{"formula": "Zr2Au3Zn3", "sg": "R3m", "xc": "DFT (r2SCAN)", "free-carrier plasma energy without interband screening [eV]": 3.98, "unscreened plasma energy (minimum over polarisation directions) [eV]": 3.78, "lowest volume plasmon energy E_p [eV]": 13.25, "solar absorptivity of the opaque material [%]": 44, "daylight transmittance of a 10 nm film [%]": 26, "bandwidth of hyperbolic dispersion [eV]": 0.00}
{"formula": "CaYAgIn", "sg": "F-43m", "xc": "DFT (r2SCAN)", "free-carrier plasma energy without interband screening [eV]": 4.37, "lowest volume plasmon energy E_p [eV]": 10.90, "solar absorptivity of the opaque material [%]": 46, "daylight transmittance of a 10 nm film [%]": 34, "mean imaginary dielectric constant ε₂ due to interband transitions at wavelengths of 800 to 2500 nm": 21}
{"formula": "Sr2MgZn2", "sg": "C2/c", "xc": "DFT (r2SCAN)", "free-carrier plasma energy without interband screening [eV]": 3.10, "unscreened plasma energy (minimum over polarisation directions) [eV]": 2.68, "lowest volume plasmon energy E_p [eV]": 10.03, "plasmonic quality factor −ε_1/ε_2 at 633 nm": 1.6, "solar absorptivity of the opaque material [%]": 26, "daylight transmittance of a 10 nm film [%]": 48}
{"formula": "full-Heusler Rh2HfIn", "xc": "DFT (r2SCAN)", "free-carrier plasma energy without interband screening [eV]": 4.71, "lowest volume plasmon energy E_p [eV]": 14.10, "solar absorptivity of the opaque material [%]": 51, "daylight transmittance of a 10 nm film [%]": 36, "mean imaginary dielectric constant ε₂ due to interband transitions at wavelengths of 800 to 2500 nm": 14}
{"formula": "YZn11Ga", "sg": "C2/m", "xc": "DFT (r2SCAN)", "free-carrier plasma energy without interband screening [eV]": 5.82, "unscreened plasma energy (minimum over polarisation directions) [eV]": 5.19, "lowest volume plasmon energy E_p [eV]": 12.84, "plasmonic quality factor −ε_1/ε_2 at 633 nm": 0.09, "solar absorptivity of the opaque material [%]": 31, "daylight transmittance of a 10 nm film [%]": 8}
{"formula": "MgVB3", "sg": "Cmcm", "xc": "DFT (r2SCAN)", "free-carrier plasma energy without interband screening [eV]": 3.04, "unscreened plasma energy (minimum over polarisation directions) [eV]": 1.76, "lowest volume plasmon energy E_p [eV]": 21.64, "solar absorptivity of the opaque material [%]": 48, "daylight transmittance of a 10 nm film [%]": 24, "bandwidth of hyperbolic dispersion [eV]": 0.00}
{"formula": "Nb5Rh6Au", "sg": "Immm", "xc": "DFT (r2SCAN)", "free-carrier plasma energy without interband screening [eV]": 3.31, "unscreened plasma energy (minimum over polarisation directions) [eV]": 2.74, "lowest volume plasmon energy E_p [eV]": 12.15, "plasmonic quality factor −ε_1/ε_2 at 633 nm": 0.04, "solar absorptivity of the opaque material [%]": 34, "daylight transmittance of a 10 nm film [%]": 13}
{"formula": "Hf5Sn3Se", "sg": "P63/mcm", "xc": "DFT (r2SCAN)", "free-carrier plasma energy without interband screening [eV]": 2.47, "unscreened plasma energy (minimum over polarisation directions) [eV]": 2.11, "lowest volume plasmon energy E_p [eV]": 17.73, "solar absorptivity of the opaque material [%]": 48, "daylight transmittance of a 10 nm film [%]": 25, "bandwidth of hyperbolic dispersion [eV]": 0.00}
{"formula": "Cs2MgInSb2", "sg": "Ibam", "xc": "r2SCAN+rVV10", "free-carrier plasma energy without interband screening [eV]": 2.21, "unscreened plasma energy (minimum over polarisation directions) [eV]": 0.11, "lowest volume plasmon energy E_p [eV]": 0.82, "interband transition threshold [eV]": 1.01, "width of the transparency window above the plasmon [eV]": 0.19, "solar absorptivity of the opaque material [%]": 65}
{"formula": "Co2Pt3", "sg": "I4/mmm", "xc": "DFT (r2SCAN)", "free-carrier plasma energy without interband screening [eV]": 6.69, "unscreened plasma energy (minimum over polarisation directions) [eV]": 5.22, "plasmonic quality factor −ε_1/ε_2 at 633 nm": 0.51, "solar absorptivity of the opaque material [%]": 29, "daylight transmittance of a 10 nm film [%]": 16, "bandwidth of hyperbolic dispersion [eV]": 0.00}
{"formula": "La2InSn9", "sg": "P4/mmm", "xc": "DFT (r2SCAN)", "free-carrier plasma energy without interband screening [eV]": 4.49, "unscreened plasma energy (minimum over polarisation directions) [eV]": 4.35, "lowest volume plasmon energy E_p [eV]": 13.22, "plasmonic quality factor −ε_1/ε_2 at 633 nm": 1.0, "solar absorptivity of the opaque material [%]": 20, "daylight transmittance of a 10 nm film [%]": 16}
{"formula": "Zr3Cu2Zn", "sg": "Cmmm", "xc": "DFT (r2SCAN)", "free-carrier plasma energy without interband screening [eV]": 3.13, "unscreened plasma energy (minimum over polarisation directions) [eV]": 3.00, "lowest volume plasmon energy E_p [eV]": 14.64, "plasmonic quality factor −ε_1/ε_2 at 633 nm": 0.01, "solar absorptivity of the opaque material [%]": 44, "daylight transmittance of a 10 nm film [%]": 27}
{"formula": "Ni4ZnAl3", "sg": "P4/mmm", "xc": "DFT (r2SCAN)", "free-carrier plasma energy without interband screening [eV]": 6.48, "unscreened plasma energy (minimum over polarisation directions) [eV]": 5.99, "lowest volume plasmon energy E_p [eV]": 17.80, "plasmonic quality factor −ε_1/ε_2 at 633 nm": 0.31, "solar absorptivity of the opaque material [%]": 37, "daylight transmittance of a 10 nm film [%]": 44}
{"formula": "SrPd5As3", "sg": "Cmcm", "xc": "DFT (r2SCAN)", "free-carrier plasma energy without interband screening [eV]": 2.63, "unscreened plasma energy (minimum over polarisation directions) [eV]": 2.20, "lowest volume plasmon energy E_p [eV]": 12.74, "plasmonic quality factor −ε_1/ε_2 at 633 nm": 0.29, "solar absorptivity of the opaque material [%]": 43, "daylight transmittance of a 10 nm film [%]": 32}
{"formula": "Cu6InGe", "sg": "P-6m2", "xc": "DFT (r2SCAN)", "free-carrier plasma energy without interband screening [eV]": 7.40, "unscreened plasma energy (minimum over polarisation directions) [eV]": 7.23, "lowest volume plasmon energy E_p [eV]": 13.92, "plasmonic quality factor −ε_1/ε_2 at 633 nm": 0.93, "solar absorptivity of the opaque material [%]": 25, "daylight transmittance of a 10 nm film [%]": 30}
{"formula": "Sc3PuS4", "sg": "R-3m", "xc": "DFT (r2SCAN)", "free-carrier plasma energy without interband screening [eV]": 3.82, "unscreened plasma energy (minimum over polarisation directions) [eV]": 2.39, "lowest volume plasmon energy E_p [eV]": 18.51, "plasmonic quality factor −ε_1/ε_2 at 633 nm": 1.0, "solar absorptivity of the opaque material [%]": 39, "daylight transmittance of a 10 nm film [%]": 61}